crystal; symmetry; system; method; remark; result
lithium orthotitanate; Cmcm, orthorhombic; mobile holes (h⁺); HSE06 + SOC; -; "S (600 K, doping 1e+18 cm⁻³) 844 μV/K; S (600 K, doping 1e+19 cm⁻³) 646 μV/K; S (600 K, doping 1e+20 cm⁻³) 448 μV/K; S (600 K, doping 1e+21 cm⁻³) 254 μV/K"
WC-type MoP(0001) on a hexagonal V2AlC(0001) substrate; -; -; r2SCAN+rVV10; -; "interfacial work of separation 5.68 J/m^2; shortest distance across the interface 2.41 Å; contact potential -0.69 eV"
Ti3Cu4Ge4; Immm; -; r2SCAN + SOC; -; net spin magnetization 0.10 T
TiPd4Zn3; I4/mmm, tetragonal; -; r2SCAN; -; "optical dielectric constant (real part, 633 nm) 6.6; imaginary part of the dielectric function at 633 nm 35"
ScAg2Zn; I-4m2, tetragonal; -; r2SCAN; -; "V_zz(Sc) 2.26 ×10²¹ V/m²; scandium electric field gradient (EFG) asymmetry parameter 0.00; magnitude of the Sc quadrupole coupling constant 12.0 MHz; highest Sc NQR frequency 2.58 MHz; V_zz(Zn) -1.85 ×10²¹ V/m²; zinc electric field gradient (EFG) asymmetry parameter 0.00"
MgZnMnF6; P-31c; (10-11) surface, ending in F over F and Mg, from the bulk band edges; r2SCAN+U; -; surface ionization energy 6.50 eV
wurtzite InSb; P63mc; O on Sb's site; r2SCAN+rVV10 with HSE06 band edges; further charges may be stable; "unpaired electron count at charge 0 1; unpaired electron count at charge -1 0.00"
Na2Sc2ZrS6; C2/m, monoclinic; -; r2SCAN; -; V/N 21.9 Å³/atom